Q: What does r²SCAN+rVV10 give for Te₂S (space group No. 156)?
A: The unit cell volume (3 atoms) is 85.68 Å³ and the volume per atom is 28.56 Å³.

Task: estimate the PET-OMAD-S (machine-learned potential) result for AlGa7B16 (space group P6/mmm).
Answer: unit cell volume 229.8 Å³ and number of formula units Z 1

Task: estimate the r²SCAN+rVV10 result for platinum selenide (Pt₂Se) (space group No. 115).
Answer: unit cell volume 1478 Å³ and number of atoms in the cell 75

Task: estimate the GGA-PBEsol result for calcium aluminum fluoride (CaAlF₆) (space group No. 225).
Answer: unit cell volume 529.4 Å³, number of formula units Z 4 and volume per atom 16.54 Å³

Q: What does r²SCAN+rVV10 give for TlBiO2 (space group C2/c)?
A: The unit cell volume (Z = 4) is 326.7 Å³ and the volume per atom is 20.42 Å³.

Q: What does HSE06 hybrid DFT give for Y6InAgZn4 (space group I4/mmm)?
A: The unit cell volume is 574.8 Å³, the number of atoms in the cell is 24 and the volume per atom is 23.95 Å³.

Q: What does HSE06 hybrid DFT give for magnesium scandium telluride (MgSc₂Te₄) (space group No. 12)?
A: The unit cell volume (14 atoms) is 406.7 Å³ and the volume per atom is 29.05 Å³.

Q: What does revTPSS give for cesium ruthenium platinum germanide (CsRuPtGe₂) (space group No. 119)?
A: The unit cell volume (10 atoms) is 246.2 Å³ and the volume per atom is 24.62 Å³.

Task: estimate the MACE-MPA-0 (machine-learned potential) result for BaSe2S (space group P-421m).
Answer: unit cell volume 232.5 Å³ and number of formula units Z 2

Q: What does r2SCAN meta-GGA give for intermetallic MnFe₃Pd₃Ni (space group No. 25)?
A: The unit cell volume is 107.4 Å³ and the number of formula units Z is 1.

Task: estimate the HSE06+D3 result for NH₄GaBr₄ (space group No. 88).
Answer: unit cell volume (40 atoms) 809.6 Å³

Task: estimate the SevenNet-0+D3(BJ) (machine-learned potential) result for SnSSe (space group No. 156).
Answer: unit cell volume (12 atoms) 283.0 Å³ and volume per atom 23.58 Å³

Task: estimate the GGA-PBE result for magnesium rhodium phosphide (MgRh₆P₄) (space group No. 187).
Answer: unit cell volume 153.8 Å³ and number of atoms in the cell 11

Task: estimate the PET-OMat-S (machine-learned potential) result for Hg₈SeTe₇ (space group No. 156).
Answer: unit cell volume 579.1 Å³, number of formula units Z 1 and volume per atom 36.19 Å³

Task: estimate the rev-vdW-DF2 result for tungsten hafnium molybdenum sulfide (WHfMo₂S₈) (space group No. 187).
Answer: unit cell volume 227.1 Å³ and number of formula units Z 1

Task: estimate the r2SCAN meta-GGA result for C54 niobium disilicide (space group No. 70).
Answer: unit cell volume 352.0 Å³, number of formula units Z 8 and volume per atom 14.67 Å³

Task: estimate the HSE06 hybrid DFT result for Cd₅ZnS₅Se (space group No. 3).
Answer: unit cell volume (12 atoms) 300.1 Å³

Task: estimate the r2SCAN meta-GGA result for L12 Ru₃Nb.
Answer: unit cell volume (Z = 1) 58.04 Å³

Q: What does PET-OMat-S (machine-learned potential) give for AlTeS (space group No. 14)?
A: The unit cell volume (Z = 4) is 287.0 Å³.

Task: estimate the r²SCAN+SOC result for intermetallic ScRhGa (space group No. 62).
Answer: unit cell volume (12 atoms) 203.2 Å³

Task: estimate the r2SCAN meta-GGA result for Sc₂TlPS₂ (space group No. 164).
Answer: unit cell volume (6 atoms) 130.6 Å³ and volume per atom 21.77 Å³

Task: estimate the r²SCAN+D3(BJ)-ATM result for hafnium boride (Hf₃B₄) (space group No. 71).
Answer: unit cell volume 161.2 Å³ and number of atoms in the cell 14

Q: What does TPSS give for PbSO3 (space group P21/m)?
A: The unit cell volume (Z = 2) is 146.8 Å³.

Q: What does r2SCAN meta-GGA give for LiY2TlO (space group P4/mmm)?
A: The unit cell volume is 97.10 Å³ and the number of formula units Z is 1.